Fe3ScCa2O8 in Cm by HSE06 -> mean distance from the Fe site to its 6 nearest neighbours 2.062 Å